| Formula | Space group | Method | Result |
|---|---|---|---|
| TaAu5 | Cmmm | r2SCAN+D3(BJ)-ATM | volume of the unit cell 209.2 Å³; number of formula units Z 2 |
| CsCl-type PdCu | - | PBE | volume of the unit cell 27.42 Å³; number of formula units Z 1 |
| Pd2Au6Bi | No. 12 | r2SCAN | volume of the unit cell 324.2 Å³; number of formula units Z 2 |
| Na2Co(CO3)2 | No. 2 | r2SCAN+U | volume of the unit cell (11 atoms) 114.5 Å³ |
| Zr3TiN4 | Pm-3m | r2SCAN | volume of the unit cell 92.16 Å³; number of formula units Z 1 |
| Hf3Si3P8 | No. 5 | PBEsol | volume of the unit cell 540.7 Å³; number of atoms in the cell 28; volume per atom 19.31 Å³ |
| BaCaFe4O8 | No. 162 | r2SCAN | volume of the unit cell 193.3 Å³; number of formula units Z 1 |
| Hf2N2Te | No. 164 | r2SCAN | volume of the unit cell (5 atoms) 81.20 Å³ |
| PbSi5N8 | No. 6 | PBE | volume of the unit cell 163.1 Å³; number of formula units Z 1 |
| SrCa2P2 | No. 194 | HSEsol | volume of the unit cell (10 atoms) 283.9 Å³; volume per atom 28.39 Å³ |
| HfNb2N3 | I4/mmm | PET-OMat-S (machine-learned potential) | volume of the unit cell 136.3 Å³; number of formula units Z 2; volume per atom 11.36 Å³ |
| MgNi3O4 | No. 221 | r2SCAN+U | volume of the unit cell (8 atoms) 73.28 Å³ |
| Ag3B2 | No. 2 | r2SCAN | volume of the unit cell 800.4 Å³; number of formula units Z 12 |
| Ca2AlTaO6 | P4/mmm | vdW-DF-cx | volume of the unit cell 116.0 Å³; number of atoms in the cell 10 |
| SrRh2SiAs | No. 107 | LDA | volume of the unit cell 175.2 Å³; number of formula units Z 2 |
| KSnVO5 | C2/c | r2SCAN | volume of the unit cell 454.4 Å³; number of formula units Z 4; volume per atom 14.20 Å³ |